First-principles data

## Hf6CoSb2 (space group P-62m, no. 189)
r²SCAN results
mean Bader basin volume (Hf): 17.5 Å³
mean Bader basin volume (Co): 20.5 Å³
mean Bader basin volume (Sb): 29.1 Å³

## ScAuZn2 (space group Fm-3m)
r²SCAN results
formation energy: -0.48 eV per atom